Simulation summary

[r2SCAN meta-GGA] ZnP2S6 (space group C2/c), 600 K: cubic anharmonic force as a percentage of the harmonic force at classical thermal displacements = 23, % of heat-carrying phonon scattering from 4ph processes = 21, percentage contribution of tunneling to thermal conductivity = 17
[r2SCAN meta-GGA] LiGaSe2 (space group Pna21), at 300 K: frequency ω at which the normalized cumulative κ_L of 100 nm grains reaches 50% = 49 1/cm, frequency ω at which the normalized cumulative κ_L of 100 nm grains reaches 90% = 100 1/cm
[r2SCAN+rVV10] Fd-3m ZrMo2(111) on Imm2 SrSi6N8(010): shortest interatomic distance across the interface = 2.19 angstrom, dipole-induced potential shift at the interface = 0.346 eV
[rVV10] WMoSSe3 (space group Pmc2_1), two-dimensional crystal, 3 monolayers: cleavage energy = 0.5 J/m2
[r2SCAN meta-GGA] YCoZn4 (space group Pmma): EFG V_zz (Y) = 3.53 ×10²¹ V/m², yttrium electric field gradient (EFG) asymmetry parameter = 0.46, EFG V_zz (Co) = -2.07 ×10²¹ V/m², cobalt electric field gradient (EFG) asymmetry parameter = 0.95, magnitude of the Co quadrupole coupling constant = 21.0 MHz, highest nuclear quadrupole resonance frequency of cobalt = 4.06 MHz
[r2SCAN's bands fitted to HSE06's (with spin-orbit coupling)] rocksalt MgS (space group Fm-3m): band gap used in the calculation (HSE06 with spin-orbit coupling) = 3.79 eV
[r2SCAN meta-GGA] CaScSi3O8(OH) (space group P-1): valence-band Fröhlich constant = 8.30, average energy of the polar longitudinal-optic modes = 75 meV
[HSE06+D3(BJ)] HgI (space group I4/mmm): lowest zone-center optical phonon frequency (negative if imaginary) = 11.75 1/cm
[r2SCAN meta-GGA] Cu3AsSe2S2 (space group Fmm2): reflectance at 450 nm = 36 %, reflectance at 550 nm = 32 %, reflectance at 633 nm = 31 %, reflectance at 650 nm = 31 %
[DFT (PBEsol)] tetragonal CdP2: E_form = -0.1 eV atom⁻¹
[r2SCAN meta-GGA] BaTa2F12 (space group P1): barium phonon band centre = 90 1/cm, tantalum phonon band centre = 181 1/cm, fluorine phonon band centre = 315 1/cm
[r2SCAN meta-GGA] SrCaF5 (space group P4/mmm): L* (CIELAB colour) = 43, CIE a* = 3, b* (CIELAB color) = 56, CIELAB chroma = 56